Computed values

Mg5La6Ag [Cmmm] | DFT (PBEsol) | unit cell volume 701.6 Å³ | number of formula units Z 2
MgZn2CdTe4 [Pm] | r2SCAN+SOC | unit cell volume 251.9 Å³ | number of formula units Z 1
LiHg2AlSe4 [I-42m] | r2SCAN meta-GGA | unit cell volume (16 atoms) 419.8 Å³
VCr2Pt9 [P4/mmm] | r2SCAN meta-GGA | unit cell volume (12 atoms) 177.4 Å³